{"formula": "CdInPSe", "sg": "R3m", "case": "Cd-site Dy (DyCd)", "xc": "r²SCAN+rVV10 with HSE06 band edges", "remark": "4f levels left out", "(+/0) charge transition level above the VBM [eV]": 1.35, "donor ionization energy (+/0) [eV]": 0.01}
{"formula": "rocksalt niobium monocarbide", "sg": "Fm-3m", "xc": "PBE0", "Debye temperature θ_D [K]": 808, "experiment": "Debye temperature = 761 K (NaCl type, calorimetric)"}